Computed values

SrCaSi (Pnma, no. 62), point defect V(Si), growth conditions most conducive to defect formation
functional: r2SCAN with HSE06 band edges
remark: further charges may be stable
formation energy ΔEf with the Fermi level at the center of the bandgap: 0.41 eV